| Crystal | Symmetry | Method | Result |
|---|---|---|---|
| IrPtCu9Al | Imm2 | DFT (LDA) | unit cell volume (Z = 2) 284.1 Å³ |
| tetragonal Mg$_3$In$_2$O$_5$F$_2$ | I4/mmm | DFT-r2SCAN | unit cell volume 314.1 Å³; number of formula units Z 2 |